NdZnSbO (P4/nmm) was studied in PBEsol, harmonic, where its mean force constant of Sb (PBEsol) equals 103 N/m.